Calculated properties

| formula | space group | method | result |
|---|---|---|---|
| Cs2NaFeF6 | Fm-3m, cubic | PBE+U | unit cell volume 678.9 Å³; number of formula units Z 4 |
| BaLaTi2S5 | P4/mmm | vdW-DF3-opt2 | conventional cell volume (Z = 1) 194.7 Å³ |
| La4MnOS6 | P6_3mc, hexagonal | DFT-r2SCAN | unit cell volume 537.6 Å³; number of formula units Z 2 |
| TaCo2Al3 | P4/mmm, tetragonal | DFT-PBEsol | cell volume V (6 atoms) 77.47 Å³; volume per atom 12.91 Å³ |
| YScCu2 | P4/mmm, tetragonal | DFT (LDA) | volume of the conventional unit cell (4 atoms) 70.31 Å³ |
| Sr2AuIn7 | P-4m2, tetragonal | DFT-r2SCAN | unit-cell volume 277.6 Å³; number of atoms in the cell 10 |
| Ni2Pd2Cu | Cmcm, orthorhombic | DFT-r2SCAN | unit cell volume 252.3 Å³; number of formula units Z 4 |
| gamma-Li3PS4 | - | DFT-PBE | volume of the conventional unit cell (16 atoms) 320.3 Å³ |
| MoBe3Cd4Sn8P16 | I-4 | DFT-r2SCAN | unit-cell volume 1474 Å³; number of atoms in the cell 64 |
| Tc2N | P6_3/mmc, hexagonal | DFT-r2SCAN | unit cell volume (6 atoms) 66.78 Å³ |
| PdFe2CoNi | P4mm, tetragonal | EAM (force field) | cell volume (10 atoms) 120.8 Å³ |
| Ac2IrHg | Fm-3m | DFT-r2SCAN | conventional cell volume (Z = 4) 457.9 Å³ |
| ScAgGa | C2/m, monoclinic | DFT-r2SCAN | cell volume V (Z = 4) 223.1 Å³ |
| YW2Si2C | P4/mmm, tetragonal | DFT-r2SCAN | unit cell volume 93.54 Å³; number of atoms in the cell 6 |
| TiO2(N2O4) | P-1, triclinic | r2SCAN+U+rVV10 | unit cell volume 894.2 Å³; number of atoms in the cell 72 |
| Co2NiAl | I4/mmm, tetragonal | PET-OMat-S (machine-learned potential) | unit cell volume (8 atoms) 90.66 Å³; volume per atom 11.33 Å³ |